Simulation summary

Q: What does AM05 give for BaSrIrNiO6 (F-43m, no. 216)?
A: The cell volume V (Z = 4) is 493.8 Å³.

Task: estimate the SOGGA result for Ta2GaC MAX phase (P63/mmc).
Answer: cell volume V (Z = 2) 111.3 Å³